According to PBEsol, HfInNb3Pd (P1) has a frequency of the lowest Γ-point optical mode (negative values denote imaginary frequencies) of 51.67 cm^-1.
According to HSE06, CuIrZr4 (Cmmm) has a frequency of the lowest Γ-point optical mode (negative values denote imaginary frequencies) of 74.93 cm^-1.
According to r2SCAN, Cd5S3Te2 (I-4m2) (-1.5% axial strain in the [001] direction) has a frequency of the lowest Γ-point optical mode (negative values denote imaginary frequencies) of 28.42 cm^-1.
According to MACE-MPA-0+D3(BJ) (machine-learned potential), Br8TiZr (P2) has a frequency of the lowest Γ-point optical mode (negative values denote imaginary frequencies) of 32.08 cm^-1.
According to PBEsol, SrLi2SiTe4 (I-42m) (+2.4% biaxial strain in the (001) plane) has a frequency of the lowest Γ-point optical mode (negative values denote imaginary frequencies) of 47.26 cm^-1.
According to PBEsol, SiO2 (C2221) has a frequency of the lowest Γ-point optical mode (negative values denote imaginary frequencies) of 40.91 cm^-1, a mean high-frequency relative permittivity of 2.228 and an orientationally averaged refractive index in the long-wavelength limit of 1.493. In the lab, SiO2 (amorphous) shows an electronic permittivity of 2.1 and a refractive index of 1.46 (glass).
According to HSE12s, Mo5Nb3 (P4/mmm) has a frequency of the lowest Γ-point optical mode (negative values denote imaginary frequencies) of 72.50 cm^-1.
According to MACE-MPA-0+D3(BJ) (machine-learned potential), HgI2 (Cmc21) (at 0.5 GPa) has a frequency of the lowest Γ-point optical mode (negative values denote imaginary frequencies) of 13.57 cm^-1.
According to PBEsol, K2NaP (F-43m) has a frequency of the lowest Γ-point optical mode (negative values denote imaginary frequencies) of 101.3 cm^-1 and a ne − no of 0.000.
According to SevenNet-0 (machine-learned potential), In2MoO8Sb (Cmmm) (remark: not the ground state) has a frequency of the lowest Γ-point optical mode (negative values denote imaginary frequencies) of 98.59 cm^-1.
According to PBEsol, Y6AsSe5 (C2/m) has a frequency of the lowest Γ-point optical mode (negative values denote imaginary frequencies) of 73.77 cm^-1.
According to PET-OMat-S (machine-learned potential), AsGaInN (Pmn21) (-3% biaxial strain parallel to (001), zero out-of-plane strain) has a frequency of the lowest Γ-point optical mode (negative values denote imaginary frequencies) of 63.17 cm^-1.
According to PBEsol, Au3Ag2Sn (R32) has a frequency of the lowest Γ-point optical mode (negative values denote imaginary frequencies) of 52.63 cm^-1, a ρph(300 K) in the ab plane of 13.39 uOhm cm, a phonon-limited electrical resistivity ρc at 300 K of 15.47 uOhm cm, an electron-phonon coupling parameter of 0.357 and an electronic mean free path ℓ at 300 K of 12.89 nm.
At the SevenNet-0 (machine-learned potential) level, Cd3SeTe3Zn (R3m) (biaxially strained by -1.5% in the (10-10) plane) shows a frequency of the lowest Γ-point optical mode (negative values denote imaginary frequencies) of 22.45 cm^-1.
At the PET-OMat-S (machine-learned potential) level, CPSb2Ti4 (P-3m1) shows a frequency of the lowest Γ-point optical mode (negative values denote imaginary frequencies) of 87.54 cm^-1.
According to PBEsol, ilmenite-type LiNbO3 (biaxially strained by +0.5% in the (0001) plane) has a frequency of the lowest Γ-point optical mode (negative values denote imaginary frequencies) of 167.4 cm^-1, a mean high-frequency relative permittivity of 4.484, an orientationally averaged refractive index in the long-wavelength limit of 2.118 and a ne − no of -0.422. Measurements on unstrained LiNbO3 (R3c) find an electronic permittivity of 4.5 (single crystal, at 1060 nm, square of refractive index at 1.06 um), a refractive index of 2.2 (at 1550 nm) and a size of the birefringence of 0.09 (single crystal, at 589 nm).